a-In40O60, Sb at the In position, mean over sites, Fermi level at the valence band's top, against rhombohedral Sb and tetragonal In by DFT (r2SCAN) (remark: the same calculation in HSE06 failed its lab check; a learned potential made the glass) -> defect formation energy E_f in the +2 charge state -2.22 eV, defect formation energy E_f in the 0 charge state 1.56 eV
a-N18.18O45.45Si36.36, C at the O position, mean of the sampled sites, Fermi energy at the valence band edge, μ_C from graphite, other μ from molecular O2 by DFT (r2SCAN) (remark: the same calculation in HSE06 failed its lab check in oxides; a learned potential made the glass) -> defect formation energy E_f in the +2 charge state 7.37 eV, defect formation energy E_f in the +1 charge state 7.27 eV, defect formation energy E_f in the 0 charge state 8.10 eV, defect formation energy E_f in the -1 charge state 10.27 eV, defect formation energy E_f in the -2 charge state 13.70 eV
a-O66.67Si33.33, Se at the O position, site average, E_F = 0 at the valence band edge, reference phases: Se (trigonal), O2 molecule by DFT (r2SCAN) (remark: the same calculation in HSE06 failed its lab check; a learned potential made the glass) -> defect formation energy E_f in the +2 charge state 3.63 eV, defect formation energy E_f in the +1 charge state 3.19 eV, defect formation energy E_f in the 0 charge state 4.28 eV, defect formation energy E_f in the -1 charge state 10.67 eV
a-Hf18.18N18.18O45.45Si18.18, Ni at the Si position, site-mean value, Fermi energy at the valence band edge, chemical potentials set by face-centered cubic nickel and by elemental silicon by DFT (r2SCAN) (remark: the same calculation in HSE06 failed its lab check in oxides; a learned potential made the glass) -> defect formation energy E_f in the +1 charge state 5.61 eV, defect formation energy E_f in the 0 charge state 6.13 eV, defect formation energy E_f in the -1 charge state 6.74 eV, defect formation energy E_f in the -2 charge state 8.14 eV, defect formation energy E_f in the -3 charge state 11.16 eV
a-Al25O62.5Si12.5, Cu at the Al position, Δμ_Cu = Δμ_Al = 0 (each vs its fcc crystal), E_F − E_VBM = 0, site average by DFT (r2SCAN) (remark: the same calculation in HSE06 failed its lab check; a learned potential made the glass) -> defect formation energy E_f in the +1 charge state 7.61 eV, defect formation energy E_f in the 0 charge state 7.46 eV, defect formation energy E_f in the -1 charge state 8.40 eV, defect formation energy E_f in the -2 charge state 11.72 eV